First-principles data

Task: estimate the PBEsol result for the Ag-Ga compound Ag3Ga4 in I4/mmm.
Answer: unit cell volume (14 atoms) 238.3 Å³ and volume per atom 17.02 Å³

Q: What does GFN1-xTB (tight binding) give for SnGe3 in P3m1?
A: The volume of the unit cell (8 atoms) is 209.7 Å³.

Task: estimate the r²SCAN result for the Ti-In-Pb compound Ti8InPb in P4/m.
Answer: conventional cell volume 182.0 Å³ and number of formula units Z 1

Task: estimate the r2SCANh result for half-Heusler ZrNiSi.
Answer: volume of the conventional unit cell 193.2 Å³, number of formula units Z 4 and volume per atom 16.10 Å³

Task: estimate the PBEsol result for the Li-Y-Rh compound LiYRh4 in F-43m.
Answer: unit-cell volume 388.6 Å³ and number of formula units Z 4

Task: estimate the PBEsol result for LaIr2Ge2 in P4/nmm.
Answer: unit cell volume 183.6 Å³ and number of atoms in the cell 10

Q: What does MACE-MPA-0 (machine-learned potential) give for Bi3Se2S in P-3m1?
A: The unit cell volume is 166.6 Å³ and the number of atoms in the cell is 6.

Q: What does r2SCAN+rVV10 give for CaH4As2O8 in P-1?
A: The volume of the unit cell is 317.4 Å³ and the number of formula units Z is 2.